First-principles data

We ran r2SCAN, harmonic, at constant volume on SrAu4Zn6 [P-6m2] and found that its constant-volume heat capacity at 298 K (r2SCAN, harmonic approximation) is 267 J/(mol K).